Calculations on Zn$_4$P$_6$N$_{12}$O in I-43m, no. 217 with r2SCAN yield a volume of the conventional unit cell of 515.2 Å³ and a number of formula units Z of 2.
Calculations on LaYGa$_2$O$_6$ in P4/mmm, no. 123 with revPBE yield a conventional cell volume of 118.5 Å³, a number of atoms in the cell of 10 and a volume per atom of 11.85 Å³.
Calculations on Pt$_2$Cu$_5$Ni in I4/mmm, no. 139 with r2SCAN+rVV10 yield a unit-cell volume of 195.5 Å³ and a number of formula units Z of 2.
Calculations on SrAc$_2$O$_4$ in R-3m, no. 166 with r2SCAN yield a unit-cell volume (hexagonal axes, Z = 3) of 384.5 Å³.
With PBEsol, we obtain for CuIn$_4$Sb$_4$S in R3m, no. 160 a conventional cell volume (hexagonal axes, Z = 3) of 922.9 Å³.
With r2SCAN, we obtain for CuGePSe in R3m a cell volume (hexagonal axes) of 244.1 Å³ and a number of formula units Z of 3.
Calculations on Mo3ReS6Se2 in P3m1, #156 with GFN1-xTB (tight binding) (remark: doubtful: it relaxed to a cell whose proportions differ from the given one's by over 8%) yield a unit cell volume of 218.6 Å³ and a number of atoms in the cell of 12.
With r2SCAN, we obtain for Ni$_2$As in Fm-3m, no. 225 a unit cell volume of 159.2 Å³, a number of atoms in the cell of 12 and a volume per atom of 13.27 Å³.
With r2SCAN, we obtain for Cs$_2$PbSe$_2$O$_8$ in R-3m, no. 166 a volume of the unit cell (hexagonal axes, 39 atoms) of 701.2 Å³.
With r2SCAN, we obtain for LiTiPtIn in P4/nmm, no. 129 a volume of the unit cell (Z = 2) of 133.0 Å³.
Calculations on KLaHf$_2$O$_6$ in Pmm2, no. 25 with SevenNet-0 (machine-learned potential) yield a unit cell volume (10 atoms) of 141.2 Å³ and a volume per atom of 14.12 Å³.
Calculations on CsKNaAs in F-43m, no. 216 with r2SCAN yield a conventional cell volume (Z = 4) of 510.7 Å³ and a volume per atom of 31.92 Å³.
With r2SCAN+U, we obtain for Ge$_2$VO$_6$ in C2/c, no. 15 a unit cell volume of 453.2 Å³, a number of atoms in the cell of 36 and a volume per atom of 12.59 Å³.
Calculations on TiMo$_3$ in P2/m, no. 10 with PBEsol yield a unit cell volume (4 atoms) of 61.04 Å³.
With PBEsol, we obtain for ordered SnMgS$_{0.5}$Se$_{1.5}$ in P3m1, no. 156 a unit cell volume of 236.8 Å³ and a number of atoms in the cell of 8.
With LDA, we obtain for AuIrTe2 in R-3m a unit cell volume (hexagonal axes, Z = 3) of 321.3 Å³ and a volume per atom of 26.78 Å³.